Task: estimate the PET-MAD-S 1.6 (machine-learned potential) result for Au3Cu2Ag (C2/m) (remark: doubtful: the cell and its end members may not have kept one structure).
Answer: ΔE_mix vs. P4/mmm AuCu and P4/mmm AuAg 35.01 meV atom⁻¹